{"formula": "Ga₄SeSi₂Te", "sg": "I4̄", "xc": "PET-OMAD-S (machine-learned potential)", "cell volume (16 atoms) [Å³]": 385.9}
{"formula": "Au2CuSn", "sg": "Fm-3m", "xc": "PET-OMat-S (machine-learned potential)", "cell volume (16 atoms) [Å³]": 292.1, "volume per atom [Å³]": 18.26}
{"formula": "BiCdSbTe", "sg": "R3m", "xc": "PET-OMat-S (machine-learned potential)", "cell volume (hexagonal axes) [Å³]": 486.6, "number of formula units Z": 3, "volume per atom [Å³]": 40.55}
{"formula": "sodium mercury oxide Na₂HgO₂", "sg": "I4/mmm", "xc": "MACE-MPA-0 (machine-learned potential)", "cell volume [Å³]": 163.6, "number of atoms in the cell": 10}